Zn$_2$NBr (Pnma) (-2.4% (100) biaxial strain) was studied in PBE (remark: doubtful), where its hole effective mass (harmonic mean over directions) equals 0.762 mₑ.

ScGaAlN3 (P3m1) was studied in PBEsol, where its hole effective mass (harmonic mean over directions) equals 0.690 mₑ, its Voigt–Reuss–Hill shear modulus equals 145.2 GPa, its modulus of elasticity (Hill average) equals 360.3 GPa, its C$_{11}$ equals 472.9 GPa and its C$_{12}$ equals 130.4 GPa.

B$_2$PSb (R3m) (uniaxial [0001] strain of +1.5%) was studied in PBEsol (remark: doubtful: the gap is so narrow that the bands may be inverted), where its hole effective mass (harmonic mean over directions) equals 0.257 mₑ.

Within r2SCAN, K$_2$TeOF$_4$ (Cmcm) (remark: doubtful) is found to have a hole effective mass (harmonic mean over directions) of 6.170 mₑ.

CaZn2N2 (P-3m1) was studied in revPBE, where its hole effective mass (harmonic mean over directions) equals 0.296 mₑ.

beta-Li$_3$Sb (-0.8% (001) biaxial strain) was studied in PBEsol+D3(BJ), where its hole effective mass (harmonic mean over directions) equals 0.260 mₑ, its strain energy per atom equals 0.424 meV atom⁻¹ and its mean in-plane stress σ$_∥$ (positive = tensile) equals -0.518 GPa.

Within PBEsol+D3(BJ), cubic BP (-1.5% (111) biaxial strain) is found to have a hole effective mass (harmonic mean over directions) of 0.284 mₑ, a strain energy per atom of 7.840 meV atom⁻¹ and a mean in-plane stress σ$_∥$ (positive = tensile) of -7.498 GPa.

calcite-type ScBO3 (R-3c) (at 3 GPa) was studied in PBEsol (remark: doubtful), where its hole effective mass (harmonic mean over directions) equals 1.599 mₑ.

ScGaZnO$_4$ (R3m) (under uniaxial strain of -4.5% in the [11$\bar{2}$0] direction, other dimensions fixed) was studied in PBE, where its hole effective mass (harmonic mean over directions) equals 1.987 mₑ, its strain energy per atom equals 20.86 meV atom⁻¹ and its applied uniaxial stress (σ > 0 for tension) equals -12.77 GPa.

Within PBEsol+D3, Ca$_2$MgCdN$_2$I$_2$ (Cmm2) (remark: doubtful) is found to have a hole effective mass (harmonic mean over directions) of 2.069 mₑ.

LaLuV$_2$O$_8$ (I$\bar{4}$m2) was studied in PBEsol (remark: doubtful), where its hole effective mass (harmonic mean over directions) equals 1.575 mₑ.

Within PBE, rutile GeO2 (P42/mnm) (at 1.5 GPa) is found to have a hole effective mass (harmonic mean over directions) of 1.342 mₑ.